Simulation summary

1. L12 MnNi3 (Pm-3m), at 600 K: DFT (r2SCAN) phonon frequency at which cumulative κ_lat reaches 50% of the total 162 1/cm, phonon frequency at which cumulative κ_lat reaches 90% of the total 221 1/cm
2. Ag2S4SiZn (Pmn21), at 300 K: DFT (r2SCAN) phonon frequency at which cumulative κ_lat reaches 50% of the total 27 1/cm, phonon frequency at which cumulative κ_lat reaches 90% of the total 99 1/cm
3. CaCoO12P4 (C2/c), at 300 K: r2SCAN+U phonon frequency at which cumulative κ_lat reaches 50% of the total 50 1/cm
4. F2Mg (I41/amd), at 300 K: DFT (r2SCAN) phonon frequency at which cumulative κ_lat reaches 50% of the total 112 1/cm, phonon frequency at which cumulative κ_lat reaches 90% of the total 287 1/cm
5. HfO4Zr (P-1), at 600 K: DFT (r2SCAN) phonon frequency at which cumulative κ_lat reaches 50% of the total 83 1/cm, phonon frequency at which cumulative κ_lat reaches 90% of the total 383 1/cm
6. AlSe (P63mc), at 300 K: r2SCAN+rVV10 phonon frequency at which cumulative κ_lat reaches 50% of the total 67 1/cm, phonon frequency at which cumulative κ_lat reaches 90% of the total 111 1/cm
7. Cu4Te4Ti (I-42m), at 600 K: DFT (r2SCAN) phonon frequency at which cumulative κ_lat reaches 50% of the total 28 1/cm, phonon frequency at which cumulative κ_lat reaches 90% of the total 60 1/cm